## S3TaTl (space group Pnma, #62)
PET-OMat-S (machine-learned potential) results
conventional cell volume: 492.3 Å³
number of formula units Z: 4